First-principles data

[r²SCAN] Ba2Mn3AsP3 (space group Imm2): ρ = 4.95 g cm⁻³, energy relative to competing phases = 13 meV atom⁻¹, energy of cohesion = 4.00 eV atom⁻¹
[r²SCAN] K2BaPb (space group Pmmn): ρ = 3.84 g cm⁻³, energy relative to competing phases = 70 meV atom⁻¹, energy of cohesion = 1.96 eV atom⁻¹, D(E_F) = 0.06 per eV per atom